Calculated properties

At the r²SCAN+rVV10 level, amorphous La31Zr31Y20Ta18 oxide (remark: a learned potential made the glass) shows a ρ of 6.215 g cm⁻³, a Young's modulus of 109.499 GPa, an average coordination number of the cations of 6.512, an average distance between bonded atoms of 2.270 Å and a ΔEf of -3.638 eV atom⁻¹.

According to DFT (r2SCAN), HfRhZn in #63 has a mass density of 11.66 g cm⁻³, a formation energy ΔEcp relative to the most competing phases of -36 meV/atom, an atomization energy per atom of 5.17 eV atom⁻¹ and a N(EF) of 0.42 per eV per atom.

At the DFT-PBEsol level, NaScSe2 in I-42d shows a mass density of 3.265 g cm⁻³, a mean nearest-neighbour distance of 2.636 Å, a lattice parameter along the a axis of 6.866 Å and a mean distance d_avg of the 4 nearest atoms from the Sc site of 2.547 Å.

According to optB86b-vdW, Cs4Li2MgHfAs4 in #121 has a mass density of 4.90 g cm⁻³ and a formation energy ΔEcp relative to the most competing phases of -38 meV/atom.